Calculated properties

## Pb-substituted Ni3Al4 (3 of 32 Al sites)
r2SCAN results
remark: it fails the test of stability
relative volume of formation: -6.37 %
ΔHf: -0.5244 eV/atom
energy relative to the lowest-energy decomposition products: 0.1017 eV/atom

## Cu6Sn5 with Pt on 1 of 12 Cu sites and Bi on 4 of 10 Sn sites
r2SCAN results
remark: it fails the test of stability
relative volume of formation: -8.42 %
ΔHf: -0.0127 eV/atom
energy relative to the lowest-energy decomposition products: 0.0773 eV/atom

## Cu9Al4 with 14/36 of the Cu sublattice occupied by Au and 8/16 of the Al sublattice by Sn
r2SCAN results
remark: it fails the test of stability
relative volume of formation: -4.62 %
ΔHf: -0.1259 eV/atom
energy relative to the lowest-energy decomposition products: 0.0689 eV/atom

## Au-substituted NiAl (4 of 10 Ni sites)
r2SCAN results
remark: it fails the test of stability
relative volume of formation: -8.07 %
ΔHf: -0.502 eV/atom
energy relative to the lowest-energy decomposition products: 0.066 eV/atom

## Sb-substituted AuSn (3 of 10 Sn sites)
r2SCAN results
relative volume of formation: 0.628 %
ΔHf: -0.135 eV/atom
energy relative to the lowest-energy decomposition products: 0.013 eV/atom

## NiAl phase
r2SCAN results
relative volume of formation: -11.2 %
ΔHf: -130.6 kJ/mol
energy relative to the lowest-energy decomposition products: -11.0 kJ/mol
modulus of elasticity in tension: 219 GPa
B0: 177 GPa
shear modulus of elasticity: 85 GPa

## Pd-substituted Ni3Al4 (7 of 24 Ni sites)
r2SCAN results
relative volume of formation: -3.40 %
ΔHf: -0.690 eV/atom
energy relative to the lowest-energy decomposition products: 0.026 eV/atom

## PtAl with Sb on 2 of 12 Al sites
r2SCAN results
remark: it fails the test of stability
relative volume of formation: -8.81 %
ΔHf: -0.877 eV/atom
energy relative to the lowest-energy decomposition products: 0.13 eV/atom